formula & symmetry & method & electronic permittivity by r2SCAN \\
\hline
tetragonal NaTlW$_2$O$_8$ & I-4 & DFT-r2SCAN & 4.77 \\